α-stannous sulfide | optB88-vdW | unit cell volume (8 atoms): 202.8 Å³